Calculated properties

At the DFT-HSE06 level, a Mg substitutional on Zr in monoclinic ZrO₂ in P2₁/c shows a total magnetic moment in charge state 0 of 0 Bohr magnetons and a total magnetic moment in charge state -2 of 0 Bohr magnetons.

According to DFT-HSE06, a Si–O defect pair (Si_{N}–O_{N}) in β-Si₃N₄ has a total magnetic moment in charge state +2 of 0 Bohr magnetons, a total magnetic moment in charge state 0 of 0 Bohr magnetons, a total magnetic moment in charge state -1 of 1 Bohr magnetons and a total magnetic moment in charge state -2 of 0 Bohr magnetons.

At the DFT-HSE06 level, an In–In defect pair (In_{Ge}–In_{Ge}) in diamond-cubic Ge shows a total magnetic moment in charge state 0 of 0 Bohr magnetons, a total magnetic moment in charge state -1 of 1 Bohr magnetons and a total magnetic moment in charge state -2 of 0 Bohr magnetons.

According to DFT-HSE06, Mg on Hf's site in HfO2 in Pca21 has a total magnetic moment in charge state -2 of 0 Bohr magnetons.